DFT results

ScLaPbO<sub>4</sub> (I4mm, no. 107) / SevenNet-0+D3(BJ) (machine-learned potential) / cell volume V 207.6 Å³ / number of formula units Z 2 / volume per atom 14.83 Å³